{"formula": "Pt5Zn4Ga", "sg": "P4/mmm", "case": "(110) surface, 8.0 Å film", "xc": "HSE", "work function φ [eV]": 4.7}
{"formula": "PtRhSr4 (0 0 1)", "sg": "C2/c, #15", "case": "11.1 Å thick layer", "xc": "r²SCAN", "work function φ [eV]": 2.6}